First-principles data

Within PBE+D3(BJ), Hf1 S2 Se2 Ti1 (No. 10) is found to have a unit cell volume (6 atoms) of 127.0 Å³ and a volume per atom of 21.17 Å³.